Computed values

LaN4 [I4_1/amd] by r2SCAN+rVV10 → conventional cell volume 380.0 Å³, number of atoms in the cell 20
RbNa5As2 [P-3m1] by r2SCAN+rVV10 → unit cell volume 432.2 Å³, number of formula units Z 2